Simulation summary

tetragonal Ta-Co compound Ta2Co (I4/mcm) by r2SCAN -> tantalum electric field gradient (Vzz) 11.8 ×10²¹ V/m², tantalum electric field gradient (EFG) asymmetry parameter 0.34, size of the Ta NMR quadrupolar coupling CQ 908 MHz, highest Ta NQR frequency 192 MHz, cobalt electric field gradient (Vzz) 0.84 ×10²¹ V/m², cobalt electric field gradient (EFG) asymmetry parameter 0.00
W45Al25Hf15Si15 metallic glass by r2SCAN (remark: a learned potential made the glass) -> density 12.233 g/cc, ΔEf -0.005 eV atom⁻¹
orthorhombic silver copper oxide Ag2Cu2O3 (Fddd), N_O (next to 4 Cu), 1-in-12 replacement by PBEsol -> near-Fermi-level density of states (DOS, window half-width ≈ 0.4 eV) 0.343 states/eV per atom, electron spin polarization in an energy window around EF 4.38 %, M_tot per cell 2.003 μ_B, largest atomic spin magnetic moment 0.280 μ_B
orthorhombic Ca-Ag-Ga compound Ca2AgGa3 (Fmmm) by r2SCAN -> calculated band gap 0.00 eV
monoclinic ordered Zr0.5Ti0.5O2 (P2/c), n-type carriers by HSE06+SOC -> (S²σ/τ)_max at T = 300 K 16 ×10¹⁰ W/(m K² s), (S²σ/τ)_max at T = 600 K 33 ×10¹⁰ W/(m K² s), (S²σ/τ)_max at T = 900 K 39 ×10¹⁰ W/(m K² s)
hexagonal Co-Ir-Al compound CoIrAl6(0001) surface (P-6m2), spin polarization neglected by r2SCAN -> specific surface energy 1.60 J/m^2
KOH·H2O (P21/c) by r2SCAN -> root-mean-square displacement of hydrogen atoms along a at 298 K 0.185 Å, rms displacement u_rms of H along [010] at T = 298 K 0.176 Å, u_rms,∥c(H, 298 K) 0.181 Å
orthorhombic cesium lead telluride Cs2PbTe2(101) surface (Ibam) by r2SCAN -> specific surface energy 0.13 J/m^2